DFT results

Nb4TaN5 (I4/mmm) by MACE-MPA-0 (machine-learned potential) → cell volume 221.1 Å³, number of formula units Z 2
ZnGa3Ge2Te2 (C2) by r2SCAN+rVV10 → cell volume V 413.0 Å³, number of atoms in the cell 16
SnPbSi$_2$O$_8$ (P2/m, no. 10) by PET-OMAD-S (machine-learned potential) → volume of the conventional unit cell 124.5 Å³, number of atoms in the cell 12
PtTe (R-3m) by r2SCAN+rVV10 → unit cell volume (hexagonal axes) 285.5 Å³, number of formula units Z 6, volume per atom 23.79 Å³
AlBAs$_2$ (P-3m1, no. 164) by PBE+D4 → conventional cell volume 139.2 Å³, number of atoms in the cell 8
Mg2InSbO6 (R3) by HSE06 → unit-cell volume (hexagonal axes) 334.8 Å³, number of formula units Z 3
CsRbHfO₃ (#11) by r2SCAN → unit cell volume (Z = 2) 245.3 Å³, volume per atom 20.44 Å³
CsLiS (R-3m, no. 166) by PET-OMAD-S (machine-learned potential) → cell volume (hexagonal axes, 18 atoms) 564.4 Å³
Lu$_2$Zn$_2$O$_5$ (Pca2$_1$, no. 29) by r2SCAN → cell volume (Z = 8) 910.1 Å³, volume per atom 12.64 Å³
Mo6SnS8 (R-3) by PBEsol → conventional cell volume (hexagonal axes) 807.1 Å³, number of formula units Z 3
YZrB$_4$ (P6/mmm, no. 191) by r2SCAN → volume of the conventional unit cell 66.86 Å³, number of formula units Z 1
ScAuIn$_5$ (P4/mmm, no. 123) by r2SCAN+D3(BJ)-ATM → unit cell volume 161.5 Å³, number of atoms in the cell 7, volume per atom 23.08 Å³
K$_3$BaBiTe (P-6m2, no. 187) by r2SCAN+rVV10 → unit cell volume 230.8 Å³, number of formula units Z 1, volume per atom 38.46 Å³
Sc3HfN4 (Cmmm) by MS1 → volume of the unit cell (Z = 2) 184.0 Å³
SrCa$_3$Ge$_2$S$_8$ (C2, no. 5) by HSE06 → unit-cell volume 721.0 Å³, number of formula units Z 2
CdS (cadmium sulfide) (C2/m, no. 12) by r2SCAN+rVV10 → unit-cell volume 2185 Å³, number of atoms in the cell 80, volume per atom 27.31 Å³
Lu$_5$Ni$_2$Cd$_4$ (Pbam, no. 55) by PBE → cell volume (22 atoms) 482.2 Å³
Cs$_2$NaCl$_3$ (P-3m1, no. 164) by LAK → cell volume V (6 atoms) 204.9 Å³
ScTi$_3$Ir$_4$ (P4/mmm, no. 123) by r2SCAN → unit cell volume 122.6 Å³, number of formula units Z 1, volume per atom 15.33 Å³
HfTaGe (P4/nmm, no. 129) by r2SCAN+SOC → cell volume 109.2 Å³, number of formula units Z 2, volume per atom 18.21 Å³
Ag5Al7 (Pm) by r2SCAN → unit-cell volume (Z = 1) 197.0 Å³, volume per atom 16.42 Å³
BaMgBiBr (R-3m, no. 166) by PBEsol → unit-cell volume (hexagonal axes, 24 atoms) 831.1 Å³, volume per atom 34.63 Å³
NiSn$_2$ (Fm-3m, no. 225) by PBEsol → volume of the conventional unit cell (Z = 4) 238.6 Å³
cubic strontium titanate by RPBE → conventional cell volume (5 atoms) 62.37 Å³